Calculated properties

Formula; Symmetry; Theory; Remark; Result
tetragonal Ga16Co3Dy4; P4/mmm, tetragonal; PBE; -; volume of the unit cell (Z = 1) 403.4 Å³
cubic HgBaNaSb; F-43m, cubic; r2SCAN; -; "unit-cell volume 522.0 Å³; number of atoms in the cell 16"
rhombohedral InScN2; R-3m, rhombohedral; AM05; -; "unit cell volume (hexagonal axes) 143.9 Å³; number of formula units Z 3"
rhombohedral Cu5Ge; R32, rhombohedral; PBEsol; -; cell volume V (hexagonal axes, Z = 3) 213.7 Å³
cubic AuCa3N; Pm-3m, cubic; r2SCAN; -; "volume of the conventional unit cell 111.0 Å³; number of atoms in the cell 5; volume per atom 22.20 Å³"
tetragonal Ni9CoIn2; P4/mmm, tetragonal; PBEsol; -; "unit cell volume 141.6 Å³; number of atoms in the cell 12"
monoclinic Ta3Mg2O8; C2/m, monoclinic; PBEsol; doubtful: the cell isn't fully relaxed; "conventional cell volume 304.5 Å³; number of atoms in the cell 26; volume per atom 11.71 Å³"
tetragonal pentavanadium trisilicide; -; PET-OMat (a learned potential that was trained on PBE), at its own relaxed structure and not DFT's; -; "volume of the conventional unit cell 419.5 Å³; number of formula units Z 4"
body-centered cubic gold; -; revPBE; -; "cell volume V 36.43 Å³; number of atoms in the cell 2"
cubic TiAu3NaS4; P-43m, cubic; LAK; -; "conventional cell volume 220.2 Å³; number of atoms in the cell 9"
cubic CdMg3O4; Pm-3m, cubic; PBEsol; -; "unit cell volume 85.06 Å³; number of atoms in the cell 8; volume per atom 10.63 Å³"
tetragonal NiPtCo2Cu2; P4/mmm, tetragonal; EAM (force field); -; volume of the unit cell (6 atoms) 71.23 Å³
tetragonal AgRaSF; P4/nmm, tetragonal; HSE06; -; unit cell volume (Z = 2) 179.8 Å³
orthorhombic Al5Ag2Ce; Immm, orthorhombic; r2SCAN; -; "unit cell volume (Z = 2) 309.1 Å³; volume per atom 19.32 Å³"
Ni4AgCuSn2; P4/mmm; SevenNet-l3i5 (machine-learned potential); doubtful: it relaxed to a cell whose proportions differ from the given one's by over 8%; unit cell volume (Z = 1) 113.0 Å³
monoclinic TiSe2S; P2_1/m, monoclinic; GFN1-xTB (tight binding); -; cell volume V (Z = 2) 140.5 Å³
tetragonal Ru3V2; I4/mmm, tetragonal; HISS; -; "conventional cell volume (Z = 2) 132.5 Å³; volume per atom 13.25 Å³"
triclinic TbNaSi2O6; P-1, triclinic; r2SCAN; -; cell volume (Z = 3) 423.0 Å³
monoclinic GaAg2BSe2S2; C2, monoclinic; r2SCAN+D3(BJ); -; "unit cell volume 318.9 Å³; number of atoms in the cell 16"
LiHgAsO4; C2; r2SCAN; -; "unit-cell volume 205.2 Å³; number of atoms in the cell 14"
monoclinic VAlGaInAs4; Pm, monoclinic; HSE06; -; "unit cell volume 196.1 Å³; number of formula units Z 1"
tetragonal Al2PN; P-4m2, tetragonal; PBEsol; -; "volume of the conventional unit cell 59.31 Å³; number of formula units Z 1; volume per atom 14.83 Å³"
monoclinic InZr2Te4; P2/m, monoclinic; HISS; -; volume of the unit cell (7 atoms) 238.0 Å³
trigonal CdHoLiP2; P-3m1, trigonal; r2SCAN; -; "unit cell volume 803.2 Å³; number of formula units Z 8; volume per atom 20.08 Å³"
Sc3BeC; Pm-3m; r2SCAN; -; "cell volume (5 atoms) 88.80 Å³; volume per atom 17.76 Å³"
tetragonal Bi2Ga3CuSe2; P-4m2, tetragonal; r2SCAN; -; "conventional cell volume 214.1 Å³; number of atoms in the cell 8"
NbCo3Al2; P4/mmm; MACE-MPA-0 (machine-learned potential); -; unit cell volume (6 atoms) 75.53 Å³
rhombohedral Cd8Cu9La2; R-3m, rhombohedral; r2SCAN; -; "unit cell volume (hexagonal axes) 1017 Å³; number of formula units Z 3"
monoclinic SnCd3Pt3Sb; Pm, monoclinic; PBE; -; "unit cell volume (Z = 1) 171.0 Å³; volume per atom 21.37 Å³"
rhombohedral silver gallium telluride; R3m, rhombohedral; LDA; -; "unit cell volume (hexagonal axes) 287.9 Å³; number of atoms in the cell 12"
trigonal RhAgK2H6; P-3m1, trigonal; PET-OMAD-S (machine-learned potential); -; volume of the conventional unit cell (Z = 1) 146.0 Å³
rock-salt magnesium sulfide; Fm-3m, cubic; MACE-MPA-0 (machine-learned potential); -; "volume of the conventional unit cell 141.8 Å³; number of formula units Z 4"